{"compound": "barium iron fluoride BaFeF4", "space_group": "Cmc21", "measured": "density 4.74 g/cm³", "method": "r²SCAN+U", "ρ [g/cm^3]": 4.88, "signed distance to the hull of all other phases (positive above) [meV per atom]": -4}
{"compound": "barium strontium zirconium oxide BaSrZrO4", "space_group": "I4mm", "method": "r2SCAN", "ρ [g/cm^3]": 5.56}
{"compound": "Ti-Re-Cu compound Ti5Re4Cu", "space_group": "P4/mmm", "method": "r2SCAN", "ρ [g/cm^3]": 11.68, "signed distance to the hull of all other phases (positive above) [meV per atom]": 33, "energy of cohesion [eV/atom]": 6.14, "electronic DOS g(E_F) [per eV per atom]": 0.71}
{"compound": "Na-Sn-Bi compound Na2SnBi", "space_group": "P4/mmm", "method": "r²SCAN+rVV10", "ρ [g/cm^3]": 5.84, "signed distance to the hull of all other phases (positive above) [meV per atom]": 46, "energy of cohesion [eV/atom]": 2.37, "electronic DOS g(E_F) [per eV per atom]": 0.41}
{"compound": "β-LiAg", "space_group": "Pm-3m", "measured": "density 5.99 g/cm³ (CsCl type)", "method": "r2SCAN", "ρ [g/cm^3]": 6.12, "signed distance to the hull of all other phases (positive above) [meV per atom]": 8, "energy of cohesion [eV/atom]": 2.38, "electronic DOS g(E_F) [per eV per atom]": 0.28}
{"compound": "barium indium zirconium fluoride BaIn2ZrF8", "space_group": "P2/m", "method": "r2SCAN", "ρ [g/cm^3]": 4.49}
{"compound": "Sm2Se2S", "space_group": "Pnma", "method": "r²SCAN+rVV10", "ρ [g/cm^3]": 6.58, "signed distance to the hull of all other phases (positive above) [meV per atom]": 28}
{"compound": "Ti6CN", "space_group": "C2/m", "method": "r2SCAN", "remark": "elastically unstable", "ρ [g/cm^3]": 4.57}
{"compound": "amorphous Al68Ba32 oxide", "method": "r²SCAN+rVV10", "remark": "a learned potential made the glass", "mass density [g/cm^3]": 3.947, "elastic modulus [GPa]": 70.744, "mean cation coordination number": 5.088, "mean bond length [Å]": 2.239, "formation energy [eV/atom]": -3.243}
{"compound": "indium gallium telluride InGaTe3", "space_group": "P61", "method": "r2SCAN", "ρ [g/cm^3]": 5.461, "avg. NN distance r_NN [Å]": 2.658, "a [Å]": 7.600, "unit cell dimension c [Å]": 20.69, "average distance from the Te site to its 3 nearest neighbors [Å]": 2.816}
{"compound": "laitakarite (Bi4Se3)", "space_group": "R-3m", "method": "optB86b-vdW", "ρ [g/cm^3]": 8.34, "electronic DOS g(E_F) [per eV per atom]": 0.06}
{"compound": "yttrium nickel germanide YNiGe2", "space_group": "R-3m", "method": "r2SCAN", "ρ [g/cm^3]": 6.885, "avg. NN distance r_NN [Å]": 2.546, "a [Å]": 3.969, "unit cell dimension c [Å]": 15.53, "average distance from the Ge site to its 6 nearest neighbors [Å]": 2.605}
{"compound": "silver chromium vanadium selenide Ag2CrVSe4", "space_group": "Cm", "method": "r²SCAN+rVV10", "ρ [g/cm^3]": 6.34, "energy of cohesion [eV/atom]": 3.83}
{"compound": "strontium calcium hafnium oxide SrCaHf2O6", "space_group": "R3", "method": "r²SCAN+rVV10", "ρ [g/cm^3]": 7.27, "energy of cohesion [eV/atom]": 7.15}
{"compound": "strontium palladium hydride Sr2PdH4", "space_group": "I4/mmm", "method": "r2SCAN", "ρ [g/cm^3]": 4.526, "avg. NN distance r_NN [Å]": 2.091, "a [Å]": 3.819, "unit cell dimension c [Å]": 14.38, "average distance from the Sr site to its 8 nearest neighbors [Å]": 2.576}
{"compound": "sodium cuprate(III) (NaCuO2)", "space_group": "C2/m", "method": "r2SCAN", "ρ [g/cm^3]": 4.32, "energy of cohesion [eV/atom]": 3.82}
{"compound": "rock salt indium antimonide", "space_group": "Fm-3m", "system": "spin polarisation off", "measured": "InSb (zincblende, F-43m): density 5780 kg/m³, or 5.78 g/cm³ (298 K), cohesive energy 2.8 eV per atom", "method": "r²SCAN+rVV10", "ρ [g/cm^3]": 7.08, "energy of cohesion [eV/atom]": 2.78, "electronic DOS g(E_F) [per eV per atom]": 0.591}
{"compound": "YScC3N6", "space_group": "P21/m", "system": "(2+2) SL", "method": "r2SCAN", "ρ [g/cm^3]": 3.227, "avg. NN distance r_NN [Å]": 1.412, "a [Å]": 5.148, "unit-cell parameter b [Å]": 3.663, "unit cell dimension c [Å]": 13.92, "β (conventional cell) [degrees]": 95.56}
{"compound": "MnWO4(SeO3)", "space_group": "P21/c", "method": "r²SCAN+U+rVV10", "ρ [g/cm^3]": 6.01, "signed distance to the hull of all other phases (positive above) [meV per atom]": 59}
{"compound": "MgInPSe", "space_group": "R3m", "method": "r²SCAN+rVV10", "ρ [g/cm^3]": 3.99, "signed distance to the hull of all other phases (positive above) [meV per atom]": 68, "energy of cohesion [eV/atom]": 3.52}
{"compound": "Ba2In3GaAl4", "space_group": "P-4m2", "method": "r2SCAN", "ρ [g/cm^3]": 5.13}
{"compound": "ordered Hf0.5Zr1.5N", "space_group": "Amm2", "method": "r2SCAN", "ρ [g/cm^3]": 8.33, "signed distance to the hull of all other phases (positive above) [meV per atom]": 3, "energy of cohesion [eV/atom]": 6.87, "electronic DOS g(E_F) [per eV per atom]": 0.42}
{"compound": "tantalum cobalt boride TaCo2B3", "space_group": "Pnma", "method": "r2SCAN", "ρ [g/cm^3]": 10.37, "signed distance to the hull of all other phases (positive above) [meV per atom]": 12, "energy of cohesion [eV/atom]": 6.50, "electronic DOS g(E_F) [per eV per atom]": 0.35}
{"compound": "La2Sb2O7", "space_group": "Fd-3m", "method": "r2SCAN", "ρ [g/cm^3]": 6.45, "signed distance to the hull of all other phases (positive above) [meV per atom]": 176, "energy of cohesion [eV/atom]": 5.41, "electronic DOS g(E_F) [per eV per atom]": 0.34}